Within r²SCAN, La5IrGa2 (space group Pbam) is found to have a states at the Fermi level of 0.87 per eV per atom. Electrons in CaYCuTe2Se (space group Cmcm) was studied in HSE06 + spin-orbit coupling, where its highest power factor over relaxation time (300 K) equals 3.5 ×10¹⁰ W/(m K² s), its highest power factor over relaxation time (600 K) equals 9.8 ×10¹⁰ W/(m K² s) and its highest power factor over relaxation time (900 K) equals 18 ×10¹⁰ W/(m K² s). PdCu4Ag (space group Cmmm) was studied in r²SCAN, where its permittivity at 633 nm (ε1) equals -10 and its permittivity at 633 nm (ε2) equals 13. MgMnRh14 (space group P4/mmm) was studied in r²SCAN, where its magnetic moment equals 0.00 μB per atom. P21/c LaTaO4(001) on Pbca ZnAs(010) was studied in r2SCAN+rVV10, where its work of separation equals 0.85 J/m², its shortest distance across equals 1.91 Å and its interface dipole equals -0.89 eV. Within AM05, AgLaO$_3$ (space group No. 167) is found to have a density of states within about 0.2 eV of the Fermi level of 0.195 states/eV per atom. C4H4CdN4O6 (space group P21/c) was studied in r2SCAN+rVV10, where its electron mass (along b) equals 1.7 m_e and its electron mass (along c) equals 6.5 m_e. InAg$_2$F$_6$ (space group No. 14) was studied in r²SCAN, where its formation energy equals -1.90 eV per atom.